First-principles data

Crystal & Symmetry & Functional & Result \\
\hline
Ge & P63/mmc & PET-OMat-S (machine-learned potential) & cell volume 77.54 Å³; number of atoms in the cell 4; volume per atom 19.39 Å³ \\
CaCd₂As₂ & P3̄m1 & PET-OMAD-S (machine-learned potential) & cell volume 117.3 Å³; number of atoms in the cell 5 \\
Y₂AsN & P4/mmm & vdW-DF2 & cell volume (4 atoms) 85.22 Å³ \\
MgSeO & R3m & DFT-PBEsol & cell volume (hexagonal axes) 145.6 Å³; number of atoms in the cell 9 \\